First-principles data

compound & space group & system & theory & result \\
\hline
F8Ge2Zr & C2/m, #12 & ε_[010] = +1%, uniaxial & r2SCAN+rVV10 & strain energy Es 0.234 meV per atom; tension-positive uniaxial stress 1.147 GPa \\
Mg4S2SeTe & P3m1, #156 & under biaxial strain of +1% in the (0001) plane & MACE-MPA-0 (machine-learned potential) & strain energy Es 1.195 meV per atom; direction-averaged in-plane stress σip (positive for tension) 0.706 GPa \\